crystal	space group	case	functional	remark	result
tetragonal Li2SrGeS4	I-42m	point defect Sb_Ge	r2SCAN with HSE06 band edges	-	transition level ε(0/1+) measured from the VBM 2.13 eV; transition level ε(0/1+) measured down from the CBM 1.11 eV; transition level ε(1−/0) measured from the VBM 2.53 eV; transition level ε(1−/0) measured down from the CBM 0.71 eV
InGaP2–amorphous B2O3 interface	-	-	DFT-r2SCAN	a learned potential made the glass; this method failed its lab check	dielectric layer mass density 1.553 g/cm³; high-frequency dielectric constant of the insulator 1.930
tetragonal calcium molybdate	I4_1/amd	hole transport	r2SCAN+SOC	The holes are so heavy that they may hop rather than move in bands, which the calculation assumes	thermopower at 600 K for a doping level of 1e+18 cm⁻³ 872 μV/K; thermopower at 600 K for a doping level of 1e+19 cm⁻³ 673 μV/K; thermopower at 600 K for a doping level of 1e+20 cm⁻³ 475 μV/K; thermopower at 600 K for a doping level of 1e+21 cm⁻³ 279 μV/K
triclinic SrMn2(PO4)2	P-1	-	r2SCAN+U	-	hull distance 0.0 meV/atom; ρ_calc 3.74 g/cm³
amorphous 83.7SiO2·7B2O3·5.2Al2O3·4.1Y2O3	-	-	r2SCAN+rVV10	a learned potential made the glass	volumetric mass density 2.443 g/cm³; Young modulus 62.276 GPa; ⟨CN_cation⟩ 4.014; mean nearest-neighbour bond distance 1.682 Å; formation energy E_f -2.988 eV/atom
orthorhombic calcium niobium oxide CaNb2O4	Pbcm	-	DFT-r2SCAN	-	formation enthalpy -2.92 eV/atom
monoclinic cesium barium neptunium selenide Cs3Ba2NpSe6	C2/m	-	r2SCAN+rVV10	-	hull distance 22 meV/atom; cohesive energy 4.10 eV/atom; ρ_calc 5.14 g/cm³; spin-orbit-corrected formation energy per atom -1.774 eV/atom
CdGeN2	Pna21	at 300 K	DFT-r2SCAN	-	median mean free path Λ of thermal energy carriers 500 nm; median group speed of heat-conducting phonon modes 3.1 km s⁻¹; thermal-conductivity-weighted median phonon lifetime 120 ps
orthorhombic strontium manganese oxide Sr2Mn2O5	Pbam	(010) surface, O-terminated, with Sr beneath	r2SCAN+U	-	outward shift δz of outer O atoms with respect to mid-slab -0.41 Å
triclinic BaIn(BF4)F2	P1	-	DFT-r2SCAN	-	maximum longitudinal piezoelectric stress coefficient 0.50 C m⁻²; unsigned hydrostatic piezo coefficient dh 5.3 pC/N; piezoelectric voltage constant g33 maximized over crystal orientation 300 mV m/N; maximum piezoelectric coupling k² for the thickness mode 6.3 %; largest thin-film piezoelectric coefficient e31,f 0.64 C m⁻²; largest energy harvesting figure of merit e31,f²/ε 4.9 GPa
rhombohedral neodymium tungsten selenide NdW6Se8	R-3	-	r2SCAN+rVV10	-	spin polarization of the current (negative for minority spin) 0.00 %; root mean square Fermi velocity 1.75 10⁵ m/s; lowest intraband plasma frequency over all polarization directions 0.94 eV; resistivity–mean free path product 49.2 10⁻¹⁶ Ω m²; best-axis ρλ product 24.4 10⁻¹⁶ Ω m²; resistivity–mean free path product along the least favorable axis 100.3 10⁻¹⁶ Ω m²
monoclinic barium cerium zirconium sulfide Ba2CeZrS6	P2_1/c	-	r2SCAN+rVV10	-	hull distance 10 meV/atom; cohesive energy 5.52 eV/atom; ρ_calc 4.36 g/cm³
CaS(100) on top of Ba3W2O9(01-12)	-	-	r2SCAN+rVV10 with HSE06 band edges	-	valence band offset (CaS relative to Ba3W2O9) 1.98 eV; conduction band offset (CaS relative to Ba3W2O9) 0.449 eV
Ca3As4	Fdd2	-	r2SCAN+rVV10	-	dE_g/dP -36.7 meV/GPa; calculated change in band gap per unit volumetric strain 1.79 eV; calculated slope of the minimum direct gap vs. ln(V/V0) 1.77 eV; modulus of hydrostatic compression 48.9 GPa
monoclinic CuAl(SO4)2	C2/m	n-type carriers	HSE06+SOC	-	thermopower at room temperature for a doping level of 1e+18 cm⁻³ -429 μV/K; thermopower at room temperature for a doping level of 1e+19 cm⁻³ -236 μV/K; thermopower at room temperature for a doping level of 1e+20 cm⁻³ -82 μV/K
hexagonal Zr-Cu-Al compound ZrCuAl	P-62m	-	DFT-HSE06	-	formation enthalpy -0.45 eV/atom
orthorhombic calcium iridium germanide Ca2Ir3Ge5	Ibam	-	DFT-r2SCAN	-	reflectance at a wavelength of 450 nm 41 %; reflectance at a wavelength of 550 nm 43 %; reflectance at a wavelength of 633 nm 46 %; reflectance at a wavelength of 650 nm 48 %
triclinic IrTeF7	P1	-	r2SCAN+rVV10	-	formation enthalpy -1.92 eV/atom
monoclinic Mn6Bi3SeS2	C2/m	-	DFT (LDA)	-	DOS near EF (about ±0.4 eV) 0.602 states/eV per atom; spin polarization P close to the Fermi level -36.80 %; largest local spin magnetic moment μ_spin 4.205 Bohr magnetons
tetragonal Y2Ni4Ge3Sb	P-4m2	-	DFT-r2SCAN	-	mean Bader charge on yttrium atoms 1.75 e; mean Bader charge on nickel atoms -0.52 e; mean Bader charge on germanium atoms -0.43 e; mean Bader charge on antimony atoms -0.12 e
tetragonal Mg-Hf-Au compound MgHf2Au2	P4/mbm	-	DFT-r2SCAN	-	width of the hyperbolic region 0.00 eV; absorptive part ε2 of the interband dielectric function averaged from 800 to 2500 nm 37
TaNi6Sn	P4/mmm	-	DFT-PBEsol	-	DOS near EF (about ±0.2 eV) 0.574 states/eV per atom; Voigt–Reuss–Hill shear modulus 94.80 GPa; Hill-averaged Young's modulus 247.6 GPa; elastic stiffness coefficient c11 309.8 GPa; elastic stiffness coefficient c12 166.5 GPa; elastic stiffness coefficient c13 165.8 GPa
PrY31Ag32	Im-3m	-	DFT-r2SCAN	4f moments left out	magnetic moment 0.00 μ_B/atom
tetragonal strontium chromium tantalum oxide Sr2CrTaO6	I4/m	-	r2SCANh	not the ground state	largest local spin magnetic moment μ_spin 2.806 Bohr magnetons; median ħω of optical transitions 9.213 eV
monoclinic mercury thallium lead bromide HgTl2PbBr4	C2/m	-	DFT-PBEsol	-	average volume per atom 32.3 Å^3/atom
monoclinic magnesium zinc oxide Mg2ZnO3	Cc	-	DFT-r2SCAN	-	me* at 12° from the ab-plane normal 0.33 mₑ; effective mass of electrons in the plane perpendicular to that direction 0.34 mₑ
monoclinic Sc-Ir-Bi compound Sc4IrBi2	C2/c	point defect Cu_Ir, sublattice concentration 1/4	DFT-r2SCAN	-	substitution energy 1.81 eV
trigonal ruthenium iridium fluoride RuIrF6	P312	temp. 600 K	DFT-r2SCAN	-	median mean free path Λ of thermal energy carriers 19 nm; median group speed of heat-conducting phonon modes 2.5 km s⁻¹; thermal-conductivity-weighted median phonon lifetime 6.6 ps
orthorhombic GeSbS	Pnna	hole transport	r2SCAN+SOC	-	maximum power factor per unit relaxation time (PF/τ) at room temperature 15 ×10¹⁰ W/(m K² s); maximum power factor per unit relaxation time (PF/τ) at 600 K 24 ×10¹⁰ W/(m K² s); maximum power factor per unit relaxation time (PF/τ) at 900 K 28 ×10¹⁰ W/(m K² s)
monoclinic C10H6F4O4	P2_1/c	-	r2SCAN+rVV10	-	G-modulus 5.2 GPa; Young modulus 13.9 GPa; ν 0.34; ρ_calc 1.87 g/cm³; modulus of hydrostatic compression 13.8 GPa; universal anisotropic index 1.6
Ba7Ti2Ta4O21	R-3m	-	DFT-r2SCAN	-	number of 2p electrons per oxygen atom in filled states 5.1; normalized first moment of the occupied O 2p projected density of states about the VBM -1.95 eV
ScMgAuIn	F-43m	-	DFT-r2SCAN	-	reflectance dip wavelength 570 nm; minimum reflectance of the dip 39 %